First-principles data

We ran G0W0 from r2SCAN (with r2SCAN's spin-orbit coupling added) on MgZn2O3 (space group Cmc21) and found that its theoretical smallest direct gap from G0W0 with spin-orbit coupling is 4.09 eV and its theoretical energy difference between the lowest direct and fundamental quasiparticle gaps (G₀W₀ including spin–orbit coupling) is 0.00 eV.

When HfTi2O6 (space group P42/mnm) is calculated with G0W0 from r2SCAN (with r2SCAN's spin-orbit coupling added), the theoretical smallest direct gap from G0W0 with spin-orbit coupling is 3.94 eV and the theoretical energy difference between the lowest direct and fundamental quasiparticle gaps (G₀W₀ including spin–orbit coupling) is 0.09 eV.

We ran G0W0 from r2SCAN on monoclinic AlMgSiP3 (space group Cm) and found that its theoretical smallest direct gap from G0W0 with spin-orbit coupling is 1.63 eV and its theoretical energy difference between the lowest direct and fundamental quasiparticle gaps (G₀W₀ including spin–orbit coupling) is 0.00 eV.

We ran G0W0 from r2SCAN (with r2SCAN's spin-orbit coupling added) on Mg3ZnTe4 (space group P-43m) and found that its theoretical smallest direct gap from G0W0 with spin-orbit coupling is 3.23 eV and its theoretical energy difference between the lowest direct and fundamental quasiparticle gaps (G₀W₀ including spin–orbit coupling) is 0.00 eV.

We ran G0W0 from r2SCAN (with r2SCAN's spin-orbit coupling added) on tetragonal In2SiSe (space group I-42d) and found that its theoretical smallest direct gap from G0W0 with spin-orbit coupling is 0.98 eV and its theoretical energy difference between the lowest direct and fundamental quasiparticle gaps (G₀W₀ including spin–orbit coupling) is 0.00 eV.

When monoclinic VAg2CsSe2S2 (space group P2) is calculated with G0W0 from r2SCAN (with r2SCAN's spin-orbit coupling added), the theoretical smallest direct gap from G0W0 with spin-orbit coupling is 2.18 eV and the theoretical energy difference between the lowest direct and fundamental quasiparticle gaps (G₀W₀ including spin–orbit coupling) is 0.25 eV.

When orthorhombic MgTeO4 (space group Pbcn) is calculated with G0W0 from r2SCAN (with r2SCAN's spin-orbit coupling added), the theoretical smallest direct gap from G0W0 with spin-orbit coupling is 5.00 eV and the theoretical energy difference between the lowest direct and fundamental quasiparticle gaps (G₀W₀ including spin–orbit coupling) is 0.04 eV.

When BeTe (space group P63mc) is calculated with G0W0 from r2SCAN (with r2SCAN's spin-orbit coupling added), the theoretical smallest direct gap from G0W0 with spin-orbit coupling is 3.91 eV and the theoretical energy difference between the lowest direct and fundamental quasiparticle gaps (G₀W₀ including spin–orbit coupling) is 0.77 eV.

When hexagonal CsMgBi intermetallic (space group P63/mmc) is calculated with G0W0 from r2SCAN (with r2SCAN's spin-orbit coupling added), the theoretical smallest direct gap from G0W0 with spin-orbit coupling is 0.48 eV and the theoretical energy difference between the lowest direct and fundamental quasiparticle gaps (G₀W₀ including spin–orbit coupling) is 0.00 eV.

We ran G0W0 from r2SCAN (with r2SCAN's spin-orbit coupling added) on In3GaN4 (space group Cm) and found that its theoretical smallest direct gap from G0W0 with spin-orbit coupling is 0.82 eV and its theoretical energy difference between the lowest direct and fundamental quasiparticle gaps (G₀W₀ including spin–orbit coupling) is 0.00 eV.